According to PBEsol+U, SnB2VO6 in R-3 (-2.4% uniaxial strain along [0001]) has a highest spin moment of any atom of 1.034 μB.
According to vdW-DF, Na2CuF4 in P2_1/c, no. 14 (+1.2% biaxial strain parallel to (010)) has a highest spin moment of any atom of 0.664 μB, a strain energy of 0.954 meV per atom and an average in-plane stress (tensile positive) of 0.887 GPa.
At the r²SCAN level, neptunium tetrabromide in I4_1/amd, no. 141 (+1.5% biaxial strain parallel to (100)) shows a highest spin moment of any atom of 3.094 μB, a strain energy of 2.908 meV per atom and an average in-plane stress (tensile positive) of 0.939 GPa.
At the r²SCAN level, a (010) surface slab of iron(II) pyrophosphate (film thickness ~12 Å) shows a highest spin moment of any atom of 3.487 μB.
At the r²SCAN level, PdPt5CoAl2 in Fmm2, no. 42 shows a highest spin moment of any atom of 2.094 μB.
At the r²SCAN level, a Re atom occupying a Si lattice site (Re_Si) in rutile-type silicon dioxide (1 of 16 replaced) (remark: doubtful) shows a highest spin moment of any atom of 0.533 μB.
According to mTASK, CuRuBr6 in C2/m, no. 12 has a highest spin moment of any atom of 1.514 μB.
At the r²SCAN level, H4NiO2F2 in C2/m, no. 12 shows a highest spin moment of any atom of 1.751 μB.